Simulation summary

| Crystal | Space group | Method | Result |
|---|---|---|---|
| Co3Th4Sb8 | P-4m2, #115 | r2SCAN+rVV10 | unit-cell volume 368.1 Å³; number of formula units Z 1; volume per atom 24.54 Å³ |
| LiAgRhF5 | C2/c | DFT (r2SCAN) | unit-cell volume 415.0 Å³; number of atoms in the cell 32 |
| θ-aluminium fluoride | - | DFT (r2SCAN) | unit-cell volume 747.5 Å³; number of atoms in the cell 64; volume per atom 11.68 Å³ |
| Mo2CuNa3O8 | C2/m, #12 | DFT (r2SCAN) | unit-cell volume 368.2 Å³; number of formula units Z 2; volume per atom 13.15 Å³ |